| crystal | space group | theory | result |
|---|---|---|---|
| BaPr₂FeS₅ | I4/mcm | DFT-r2SCAN | elastic constant (C11) 109 GPa; elastic constant (C12) 46.5 GPa; elastic constant (C13) 40.8 GPa; elastic constant (C33) 114 GPa; elastic constant (C44) 38.4 GPa; elastic constant (C66) 42.4 GPa |
| Mg2Zn7 | R-3m | DFT-r2SCAN | elastic constant (C11) 135 GPa; elastic constant (C12) 54.4 GPa; elastic constant (C13) 36.9 GPa; elastic constant (C33) 162 GPa; elastic constant (C44) 28.7 GPa; elastic constant (C14) 6.5 GPa |
| Ca2PdIn6 | P-3m1 | DFT-r2SCAN | elastic constant (C11) 78.0 GPa; elastic constant (C12) 37.2 GPa; elastic constant (C13) 49.2 GPa; elastic constant (C33) 60.9 GPa; elastic constant (C44) 16.5 GPa; elastic constant (C14) -2.1 GPa |
| RhAuSn4 | P4/mmm | DFT-r2SCAN | elastic constant (C11) 123 GPa; elastic constant (C12) 80.7 GPa; elastic constant (C13) 74.0 GPa; elastic constant (C33) 124 GPa; elastic constant (C44) 23.2 GPa; elastic constant (C66) 26.3 GPa |
| C₆H₁₆F₄N₂Si | P2₁ | r²SCAN+rVV10 | elastic constant (C11) 35.1 GPa; elastic constant (C12) 7.4 GPa; elastic constant (C13) 7.3 GPa; elastic constant (C22) 29.0 GPa; elastic constant (C23) 9.9 GPa; elastic constant (C33) 23.8 GPa |
| Ir₃Ga | I4/mmm | DFT-r2SCAN | elastic constant (C11) 421 GPa; elastic constant (C12) 257 GPa; elastic constant (C13) 227 GPa; elastic constant (C33) 471 GPa; elastic constant (C44) 162 GPa; elastic constant (C66) 156 GPa |
| BeSiAsP | Cc | DFT-r2SCAN | elastic constant (C11) 192 GPa; elastic constant (C12) 24.4 GPa; elastic constant (C13) 57.2 GPa; elastic constant (C22) 192 GPa; elastic constant (C23) 57.3 GPa; elastic constant (C33) 164 GPa |
| Ag₂SnGeS₄ | Pmn2₁ | DFT-r2SCAN | elastic constant (C11) 119 GPa; elastic constant (C12) 30.8 GPa; elastic constant (C13) 31.8 GPa; elastic constant (C22) 58.7 GPa; elastic constant (C23) 21.9 GPa; elastic constant (C33) 70.5 GPa |